Calculated properties

Y2MgSnO6 (yttrium magnesium tin oxide) (R3) / r²SCAN / no: 1.966 / n (E ∥ c): 1.917